r2SCAN+U predicts that Cu₂O₈Pd₃ (C2/m, #12) has a nearest neighbours (Pd–O) of 1.96 Å and a nearest neighbours (Cu–O) of 2.00 Å.
r2SCAN+U predicts that A-site-ordered perovskite Cu₃DyMn₄O₁₂ has a nearest neighbours (Mn–O) of 1.92 Å, a nearest neighbours (Cu–O) of 1.96 Å and a nearest neighbours (Dy–O) of 2.51 Å.
r2SCAN+rVV10 predicts that TlLaBr (P-3m1) has a nearest neighbours (Tl–Tl) of 2.91 Å and a nearest neighbours (La–Br) of 3.14 Å.
r²SCAN predicts that NNb₃V₃ (Fd3̄m, #227) has a nearest neighbours (Nb–N) of 2.19 Å and a nearest neighbours (V–V) of 2.51 Å.
r²SCAN gives CdO₆Ra₂Ru (Fm3̄m, #225) a nearest neighbours (Ru–O) of 1.92 Å, a nearest neighbours (Cd–O) of 2.27 Å and a nearest neighbours (Ra–O) of 2.97 Å.
r2SCAN+rVV10 predicts that CaRb₂S₄U (P2/m, #10) has a nearest neighbours (U–S) of 2.68 Å, a nearest neighbours (Ca–S) of 2.84 Å and a nearest neighbours (Rb–S) of 3.26 Å.
r²SCAN gives KWTeO6 (P-31c) a nearest neighbours (W–O) of 1.94 Å, a nearest neighbours (Te–O) of 2.01 Å and a nearest neighbours (K–O) of 2.81 Å.
r2SCAN+rVV10 gives Am₃AsSe₂ (Immm, #71) a nearest neighbours (Am–As) of 2.96 Å and a nearest neighbours (Am–Se) of 2.98 Å.
r²SCAN predicts that Zn2GaCr3Se8 (R-3m) has a nearest neighbours (Zn–Se) of 2.45 Å, a nearest neighbours (Cr–Se) of 2.54 Å and a nearest neighbours (Ga–Se) of 2.57 Å.
r2SCAN+rVV10 gives CuNa₂RbS₂ (I4/mmm, #139) a nearest neighbours (Cu–S) of 2.10 Å, a nearest neighbours (Na–S) of 2.75 Å and a nearest neighbours (Rb–Cu) of 3.39 Å.
r²SCAN predicts that Cd₂O₄RaRb₂ (C2/m, #12) has a nearest neighbours (Cd–O) of 2.10 Å, a nearest neighbours (Ra–O) of 2.74 Å and a nearest neighbours (Rb–O) of 2.87 Å.
r²SCAN gives Co₂Sn₂Zr (Pmmn, #59) a nearest neighbours (Co–Sn) of 2.63 Å and a nearest neighbours (Zr–Co) of 2.64 Å.
r²SCAN predicts that PRhSe (Pca2₁, #29) has a nearest neighbours (P–Se) of 2.31 Å and a nearest neighbours (Rh–P) of 2.34 Å.
r²SCAN gives Ir₃La₂NiSn₄ (P4̄m2, #115) a nearest neighbours (Ir–Sn) of 2.60 Å, a nearest neighbours (Ni–Sn) of 2.62 Å and a nearest neighbours (La–Ir) of 3.43 Å.
r²SCAN predicts that Mn₄Pd₅Pt₄ (I4/m, #87) has a nearest neighbours (Mn–Pd) of 2.70 Å and a nearest neighbours (Mn–Pt) of 2.71 Å.
r2SCAN+U+rVV10 predicts that Fe2PoBr8 (C2/m) has a nearest neighbours (Fe–Br) of 2.34 Å and a nearest neighbours (Po–Br) of 2.78 Å.
r2SCAN+rVV10 predicts that CeCl₄H₂U (P6̄m2, #187) has a nearest neighbours (Ce–H) of 2.28 Å, a nearest neighbours (U–H) of 2.28 Å, a nearest neighbours (Ce–Cl) of 2.89 Å and a nearest neighbours (U–Cl) of 2.89 Å.
r2SCAN+rVV10 predicts that CeMnRbTe₃ (Cmcm, #63) has a nearest neighbours (Mn–Te) of 2.70 Å, a nearest neighbours (Ce–Te) of 3.19 Å and a nearest neighbours (Rb–Te) of 3.66 Å.
r²SCAN gives ordered Mg₃.₅Zn₀.₅Pd (P3m1, #156) a nearest neighbours (Mg–Pd) of 2.59 Å, a nearest neighbours (Mg–Zn) of 2.70 Å and a nearest neighbours (Mg–Mg) of 2.88 Å.
r²SCAN gives PSiV (C2/m, #12) a nearest neighbours (Si–Si) of 2.42 Å and a nearest neighbours (V–P) of 2.45 Å.
r²SCAN predicts that Mg2RhGa3 (C2/c) has a nearest neighbours (Rh–Ga) of 2.45 Å and a nearest neighbours (Mg–Ga) of 2.70 Å.
r²SCAN gives Ca2Pt4InSi3 (P-4m2) a nearest neighbours (Pt–Si) of 2.34 Å, a nearest neighbours (Pt–In) of 2.63 Å and a nearest neighbours (Ca–Pt) of 3.18 Å.
r²SCAN predicts that BaIr2In9 (P6/mmm) has a nearest neighbours (Ir–In) of 2.57 Å and a nearest neighbours (Ba–In) of 3.87 Å.
r2SCAN+rVV10 gives Ag₈GeTe₆ (P1, #1) a nearest neighbours (Ge–Te) of 2.55 Å, a nearest neighbours (Ag–Te) of 2.76 Å and a nearest neighbours (Ag–Ag) of 2.77 Å.